- CuInSn6 (space group R-3), -2.4% uniaxial strain along [1-100]: r²SCAN longitudinal stress in uniaxial tension (+) or compression (−) 1.374 GPa